Simulation summary

DFT-PBEsol gives LuTl2InCl6 in R3, No. 146 a m_e* of 2.07 mₑ.
r2SCAN+rVV10 gives NaBa2AlP3 in C2/m, No. 12 a m_e* of 0.55 mₑ.
vdW-DF3-opt1 predicts that GaAl3Sb3As in R3m, No. 160 (remark: doubtful: the gap is so narrow that the bands may be inverted) has a m_e* of 0.05 mₑ.
r2SCAN+rVV10 gives BaThBr6 in Pmma a m_e* of 13.00 mₑ.
DFT-r2SCAN predicts that KTl2LuF6 in I4/m, No. 87 has a m_e* of 0.56 mₑ.
r2SCAN+U gives LiVMoF6 in P-31c, No. 163 a m_e* of 4.80 mₑ.
DFT-r2SCAN gives Ag2AuSbS4 in Pmn21, No. 31 a m_e* of 0.32 mₑ.
r2SCAN+rVV10 gives C7H4CdN4O3 in P21/c a m_e* of 8.50 mₑ.
DFT-r2SCAN predicts that CsNO2 in P3121, No. 152 has a m_e* of 7.10 mₑ.
DFT-PBEsol gives K2Ag2TiSe4 in C222, No. 21 (remark: doubtful) a m_e* of 0.80 mₑ.
r2SCAN+rVV10 predicts that C15H9NO4 in P-1, No. 2 has a m_e* of 2.10 mₑ.
r2SCAN+D3(BJ)-ATM gives C4Br4S3 in P-1, No. 2 (remark: doubtful) a m_e* of 1.48 mₑ.
r2SCAN+rVV10 gives BiTeI in P63mc a m_e* of 0.39 mₑ.
DFT-r2SCAN gives PbSbO2Cl in Cmcm a m_e* of 0.35 mₑ.
DFT-r2SCAN predicts that ZnAl2SnO6 in R3, No. 146 has a m_e* of 0.35 mₑ.
r2SCAN+rVV10 gives C7H14Cl2N6OS2 in P-1 a m_e* of 9.50 mₑ.